Computed values

At the r²SCAN+rVV10 with HSE06 band edges level, Co(0001) deposited on ZrO2(110) (polar orthorhombic hafnia type) shows a Schottky barrier Φn of 2.20 eV.